At the DFT (PBEsol) level, Cu2Sn2Te3 in P21/c shows a mean Cu-site bond distance (CN = 7) of 2.750 Å.